Calculated properties

Crystal  Space group  Theory  Remark  Result
β-silver metavanadate  No. 8  r2SCAN+SOC  The holes are so heavy that they may hop rather than move in bands, which the calculation assumes  relaxation-time-normalized electrical conductivity of the undoped crystal at 900 K 0.00028 ×10¹⁸ per Ω m s
NbNiTe5  No. 63  r2SCAN+SOC  The undoped crystal's own electrons and holes change the coefficient by 10 μV/K or more up to 10²¹ per cm³ at 300 K, up to 10²¹ at 600 K and up to 10²¹ at 900 K, and the second set's often at heavier doping and lower temperature too. Those values, of which some even have their sign reversed, hang on the overlap, and on giving electrons and holes the same relaxation time. r2SCAN can close a real gap. HSE06 gives these bands no gap  ratio of a-axis electrical conductivity to relaxation time at 300 K without doping 270 ×10¹⁸ per Ω m s; ratio of a-axis electrical conductivity to relaxation time at 600 K without doping 270 ×10¹⁸ per Ω m s; ratio of a-axis electrical conductivity to relaxation time at 900 K without doping 270 ×10¹⁸ per Ω m s; undoped electrical conductivity over relaxation time along the b axis at 300 K 29 ×10¹⁸ per Ω m s; undoped electrical conductivity over relaxation time along the b axis at 600 K 30 ×10¹⁸ per Ω m s; undoped electrical conductivity over relaxation time along the b axis at 900 K 31 ×10¹⁸ per Ω m s
LuAgSi  P-62m  r2SCAN+SOC  The undoped crystal's own electrons and holes change the coefficient by 10 μV/K or more up to 10²¹ per cm³ at 300 K, up to 10²¹ at 600 K and up to 10²¹ at 900 K, and the second set's often at heavier doping and lower temperature too. Those values, of which some even have their sign reversed, hang on the overlap, and on giving electrons and holes the same relaxation time. r2SCAN can close a real gap. HSE06 gives these bands no gap  ratio of a-axis electrical conductivity to relaxation time at 300 K without doping 31 ×10¹⁸ per Ω m s; ratio of a-axis electrical conductivity to relaxation time at 600 K without doping 32 ×10¹⁸ per Ω m s; ratio of a-axis electrical conductivity to relaxation time at 900 K without doping 34 ×10¹⁸ per Ω m s; conductivity-to-relaxation-time ratio (undoped, c direction, 300 K) 85 ×10¹⁸ per Ω m s; conductivity-to-relaxation-time ratio (undoped, c direction, 600 K) 90 ×10¹⁸ per Ω m s; conductivity-to-relaxation-time ratio (undoped, c direction, 900 K) 98 ×10¹⁸ per Ω m s
Cd2ZnSe3  No. 44  r2SCAN+SOC  -  ratio of a-axis electrical conductivity to relaxation time at 600 K without doping 6.1e-05 ×10¹⁸ per Ω m s; ratio of a-axis electrical conductivity to relaxation time at 900 K without doping 0.0046 ×10¹⁸ per Ω m s; undoped electrical conductivity over relaxation time along the b axis at 600 K 5.8e-05 ×10¹⁸ per Ω m s; undoped electrical conductivity over relaxation time along the b axis at 900 K 0.0045 ×10¹⁸ per Ω m s; conductivity-to-relaxation-time ratio (undoped, c direction, 600 K) 5.7e-05 ×10¹⁸ per Ω m s; conductivity-to-relaxation-time ratio (undoped, c direction, 900 K) 0.0044 ×10¹⁸ per Ω m s
SrCa2Te3  Immm  r2SCAN+SOC  -  ratio of a-axis electrical conductivity to relaxation time at 900 K without doping 0.00021 ×10¹⁸ per Ω m s; undoped electrical conductivity over relaxation time along the b axis at 900 K 0.00021 ×10¹⁸ per Ω m s; conductivity-to-relaxation-time ratio (undoped, c direction, 900 K) 0.00020 ×10¹⁸ per Ω m s
Sr3In5  No. 63  r2SCAN+SOC  The undoped crystal's own electrons and holes change the coefficient by 10 μV/K or more up to 10²¹ per cm³ at 300 K, up to 10²¹ at 600 K and up to 10²¹ at 900 K, and the second set's often at heavier doping and lower temperature too. Those values hang on the overlap, and on giving electrons and holes the same relaxation time. r2SCAN can close a real gap. HSE06 gives these bands no gap  relaxation-time-normalized electrical conductivity of the undoped crystal at 300 K 130 ×10¹⁸ per Ω m s; relaxation-time-normalized electrical conductivity of the undoped crystal at 600 K 120 ×10¹⁸ per Ω m s; relaxation-time-normalized electrical conductivity of the undoped crystal at 900 K 120 ×10¹⁸ per Ω m s
low-temperature monoclinic barium bismuthate  No. 14  HSE06+SOC  -  largest principal value of the undoped σ/τ tensor at 600 K 0.043 ×10¹⁸ per Ω m s; largest principal value of the undoped σ/τ tensor at 900 K 0.50 ×10¹⁸ per Ω m s; undoped electrical conductivity over relaxation time along the second principal axis at 600 K 0.031 ×10¹⁸ per Ω m s; undoped electrical conductivity over relaxation time along the second principal axis at 900 K 0.39 ×10¹⁸ per Ω m s; smallest eigenvalue of the σ/τ tensor at zero doping and 600 K 0.026 ×10¹⁸ per Ω m s; smallest eigenvalue of the σ/τ tensor at zero doping and 900 K 0.34 ×10¹⁸ per Ω m s
ordered Cd0.5Zn0.5Te  No. 8  r2SCAN+SOC  -  relaxation-time-normalized electrical conductivity of the undoped crystal at 600 K 2.4e-05 ×10¹⁸ per Ω m s; relaxation-time-normalized electrical conductivity of the undoped crystal at 900 K 0.0022 ×10¹⁸ per Ω m s